Computed values

## LiS8 in C2/m, no. 12
rVV10 results
unit cell volume: 385.7 Å³
number of formula units Z: 2
volume per atom: 21.43 Å³

## Mg2Sn2Se3Te in Cm, no. 8
DFT (LDA) results
unit cell volume: 387.6 Å³
number of formula units Z: 2
volume per atom: 24.22 Å³

## AgNiAsI in R3m
PET-OMat-S (machine-learned potential) results
unit cell volume (hexagonal axes): 268.2 Å³
number of atoms in the cell: 12

## 1T-hafnium(IV) sulfide
PBE+D3(BJ) results
unit cell volume: 64.67 Å³
number of atoms in the cell: 3

## MoSTe in R3m, no. 160
rVV10 results
unit cell volume (hexagonal axes): 198.1 Å³
number of formula units Z: 3
volume per atom: 22.01 Å³

## RbSc2Hf5N8 in R-3m, no. 166
DFT-r2SCAN results
unit cell volume (hexagonal axes, 48 atoms): 602.9 Å³

## GaAl2As3 in P3m1, no. 156
DFT-PBEsol results
unit cell volume: 136.7 Å³
number of atoms in the cell: 6
volume per atom: 22.79 Å³

## Y6SbSe4 in Cmcm, no. 63
r²SCAN+rVV10 results
unit cell volume (44 atoms): 1109 Å³